formula; symmetry; method; relative energy E_rel (reference: P21/m ordering) [meV per atom]
BiSbSe3; #6; MACE-MPA-0 (machine-learned potential); -2.869